HSE06 hybrid DFT run on Sr2CuO2Cl2 [I4/mmm], Te substituting for Cl, 1 in 10 finished: substitution energy = 3.8 eV
SevenNet-l3i5 (machine-learned potential) run on ordered In0.75Ga0.25As0.75Sb0.25 [Pm], Zn substituting for In (next to 2 As and 2 Sb), 1 in 12 finished: substitution energy = -0.3 eV
PET-OMat-S (machine-learned potential) run on TlSbSe2 [P1], S substituting for Se (site 1 of 8), 1 in 16 finished: substitution energy = 0.0 eV
r2SCAN meta-GGA run on CuAl6 [I4/mmm], Ag substituting for Cu, 1 in 5 finished: substitution energy = 0.6 eV